Simulation summary

Within r2SCAN+rVV10, neutral v_Zn in Cd₂SSe₂Zn (space group Cmc2₁) (zinc chemical potential at its upper limit) is found to have a ΔM_net of 0.0 Bohr magnetons.
Neutral v_Si in chalcopyrite As₂CdSi (silicon chemical potential at its upper limit) was studied in r2SCAN (remark: ends as As on Si's site beside a vacancy of As), where its ΔM_net equals 0.0 Bohr magnetons.
Within r2SCAN, neutral v_O in tetragonal HfO₃Sr (space group I4/mcm) (4a position, fractional coordinates 0, 0, 0.25, oxygen-rich environment) is found to have a ΔM_net of 0.0 Bohr magnetons.
Neutral v_Sr in NiO₇P₂Sr (space group P2₁/c) (strontium chemical potential at its upper limit) was studied in r2SCAN+U, where its ΔM_net equals 0.0 Bohr magnetons.
Within r2SCAN, neutral v_Ca in C₂Ca (space group I4/mmm) (calcium chemical potential at its upper limit) is found to have a ΔM_net of 0.0 Bohr magnetons.
Within r2SCAN+U, neutral v_Sb in La₃Mn₂O₁₄Sb₃ (space group R3̄m) (antimony chemical potential at its upper limit) is found to have a ΔM_net of 5 Bohr magnetons.
Neutral v_Ba in BaLa₂S₅Zn (space group I4/mcm) (barium chemical potential at its upper limit) was studied in r2SCAN, where its ΔM_net equals 0.0 Bohr magnetons.